First-principles data

With r²SCAN+rVV10, we obtain for tetragonal Pb4SrTe5 (I4/m) a unit cell volume of 699.6 Å³, a number of formula units Z of 2 and a volume per atom of 34.98 Å³.
Calculations on rhombohedral CoCeH6 (R-3m) with r2SCAN yield a unit cell volume (hexagonal axes, Z = 3) of 195.1 Å³.
With r²SCAN+U, we obtain for cubic U3PaCs4O12 (Im-3m) a unit cell volume (Z = 2) of 681.6 Å³.
With PBEsol, we obtain for cubic zinc monoxide (F-43m) a unit cell volume of 94.73 Å³ and a number of atoms in the cell of 8.
With PBEsol, we obtain for rhombohedral magnesium titanium trioxide (R-3c) a unit cell volume (hexagonal axes, 30 atoms) of 306.7 Å³.
Calculations on YInS2 (R-3m) with r²SCAN+rVV10 yield a volume of the conventional unit cell (hexagonal axes) of 303.6 Å³ and a number of formula units Z of 3.
With r2SCAN, we obtain for tetragonal Ga3PtCo2 (P4/mmm) a volume of the unit cell (6 atoms) of 75.67 Å³ and a volume per atom of 12.61 Å³.
With HSE06, we obtain for rhombohedral ZnK2Cs2P2 (R-3m) a conventional cell volume (hexagonal axes, Z = 3) of 823.8 Å³.
Calculations on monoclinic AlGaO3 with HSE06 yield a cell volume V (20 atoms) of 196.8 Å³.
With PBEsol, we obtain for orthorhombic ordered Sn0.375Si0.625 (Amm2) a unit-cell volume of 398.4 Å³ and a number of atoms in the cell of 16.
With PBEsol, we obtain for cubic YOH (F-43m) a unit cell volume (Z = 4) of 143.6 Å³.
Calculations on orthorhombic W2NbZrN2 (Amm2) with PBEsol yield a cell volume V of 159.4 Å³, a number of formula units Z of 2 and a volume per atom of 13.29 Å³.